When TaB in Cmcm (+0.8% biaxial strain in the (001) plane) is calculated with DFT-r2SCAN, the longest distance from Ta to its first shell of neighbours is 2.588 Å and the strain normal to the (001) plane is -0.465 %.